When the (001) surface of TmFe2Si2 in I4/mmm (ending in half a plane of Tm over Si) is calculated with r2SCAN, the outward shift δz of outer Tm atoms with respect to mid-slab is -0.29 Å. When the strontium calcium sulfide Sr2CaS3 in Immm (at 600 K) is calculated with r2SCAN+rVV10, the κph is 4.3 W/m·K, the isotopically pure κph is 4.3 W/m·K, the phonon thermal conductivity κph in grains of size 100 nm is 2.8 W/m·K, the lattice heat diffusivity is 2.7 mm²/s, the ρc_v is 1.58 MJ/(m³ K) and the heat-capacity-weighted mean anharmonic linewidth relative to frequency (%) is 3.1. When barium hexafluoroplatinate in R-3m is calculated with r2SCAN, the energy separation between the two highest valence bands is 0.00 eV. When GaKSiSeS3 in P1 is calculated with SevenNet-l3i5 (machine-learned potential) (remark: without LO-TO splitting), the ω_max(Γ) is 473 cm^-1. When BaCaIrGa in R3m is calculated with SOGGA, the theoretical band gap is 0.00 eV. We ran vdW-DF3-opt2 on a (110)-cut slab of Au-Al compound Au2Al (about 8 Å thick, with Ga for the outermost Al) and found that its theoretical band gap is 0.00 eV. We ran r2SCAN on wurtz-stannite ZnAg2SiS4 and found that its bulk modulus K is 67 GPa. We ran r2SCAN+rVV10 on a film of hexagonal BeO(10-10) on cubic NaBr(100) and found that its work per unit area to separate the interface into two free surfaces is 0.692 J/m2, its shortest interatomic distance across the interface is 2.35 Å and its interfacial dipole is 0.416 eV.